First-principles data

Sn2PtSe6 (space group P-31m) by rVV10 → unit cell volume 232.7 Å³, number of atoms in the cell 9
Ag2Al (space group C2/c) by r2SCAN meta-GGA → unit cell volume (12 atoms) 197.5 Å³
PtPdGe2 (space group Pmc2_1) by rSCAN → volume of the unit cell 130.5 Å³, number of formula units Z 2, volume per atom 16.31 Å³
CdTiP2 (space group R3m) by PET-OMAD-S (machine-learned potential) → unit cell volume (hexagonal axes) 262.1 Å³, number of atoms in the cell 12
SnSi2O6 (space group C2) by rigid-ion Morse (force field) → volume of the unit cell 266.9 Å³, number of atoms in the cell 18
Lu2AlSi2 (space group Immm) by r²SCAN+SOC → volume of the conventional unit cell (10 atoms) 188.1 Å³
Li12Ga4SO11 (space group Amm2) by r²SCAN+rVV10 → conventional cell volume (Z = 2) 594.0 Å³
WGe2 (space group I4/mmm) by DFT (PBE) → unit cell volume (6 atoms) 92.64 Å³